MgCoC (P3m1) by r²SCAN => conventional cell volume (72 atoms) 985.0 Å³
Ca₂MgNBi (P4/mmm) by optPBE-vdW => conventional cell volume (5 atoms) 108.0 Å³
Ti₂Mg (Cmcm) by r²SCAN => conventional cell volume (12 atoms) 221.0 Å³
SrZr₂N₃ (P3̄m1) by r²SCAN+rVV10 => conventional cell volume 81.18 Å³, number of atoms in the cell 6